Calculated properties

r2SCAN run on Zr₂MoB₆ (P6/mmm, no. 191) finished: avg. Bader vol. (Zr) = 11.4 Å^3, avg. Bader vol. (Mo) = 13.1 Å^3, avg. Bader vol. (B) = 8.6 Å^3